Task: estimate the PBEsol+D3(BJ) result for tetragonal Au2Ga intermetallic (space group I4/mmm, tetragonal).
Answer: conventional cell volume (6 atoms) 97.32 Å³

Task: estimate the PBE result for cubic MnV intermetallic (space group Pm-3m, cubic).
Answer: unit cell volume 23.85 Å³ and number of atoms in the cell 2